Computed values

Q: What does GGA-PBEsol give for Ca2Fe2O5 (space group Ima2)?
A: The cell volume (Z = 4) is 432.7 Å³.

Task: estimate the PET-OMat-S (machine-learned potential) result for Sc2TaBC (space group C2).
Answer: cell volume (Z = 4) 310.2 Å³

Task: estimate the PBEsol+U result for triclinic Zn3AsPO8 (space group P1).
Answer: cell volume (13 atoms) 151.8 Å³

Task: estimate the HSE06 result for rhombohedral YScSe2 (space group R3m).
Answer: cell volume (hexagonal axes) 264.4 Å³ and number of atoms in the cell 12

Q: What does HSE06 give for tetragonal Ca4Cd4Si3Ge (space group I4mm)?
A: The cell volume is 565.5 Å³ and the number of formula units Z is 2.

Task: estimate the GGA-PBEsol result for tetragonal Hg3SnSe2Te2 (space group P4/mmm).
Answer: cell volume 207.3 Å³ and number of atoms in the cell 8

Q: What does LDA give for tetragonal magnesium cyanamide (space group I-4m2)?
A: The cell volume (8 atoms) is 107.2 Å³.

Q: What does r²SCAN give for orthorhombic LaTaN2O (space group Fmmm)?
A: The cell volume (40 atoms) is 526.0 Å³ and the volume per atom is 13.15 Å³.

Q: What does MACE-MPA-0 (machine-learned potential) give for orthorhombic LiY2O3H (space group Immm)?
A: The cell volume (Z = 2) is 149.8 Å³.

Task: estimate the GGA-PBE result for orthorhombic Ti3Zn (space group Pmm2).
Answer: cell volume (4 atoms) 65.98 Å³

Q: What does LDA give for KF (space group Fm-3m)?
A: The cell volume is 137.1 Å³, the number of formula units Z is 4 and the volume per atom is 17.14 Å³.

Q: What does HSE06 give for Pb3GeSe4 (space group P4/mmm)?
A: The cell volume is 222.3 Å³ and the number of formula units Z is 1.